## MoW5 in #123
r²SCAN+SOC results
conventional cell volume (Z = 1): 95.24 Å³
volume per atom: 15.87 Å³

## Na5WO4N in Cmc21
r²SCAN+rVV10 results
cell volume V: 588.7 Å³
number of formula units Z: 4

## Rb2ZrF6 in Fm-3m
r²SCAN+U results
unit cell volume (36 atoms): 684.0 Å³

## TaAgCo2 in P4/mmm
r2SCAN meta-GGA results
volume of the conventional unit cell (Z = 1): 55.00 Å³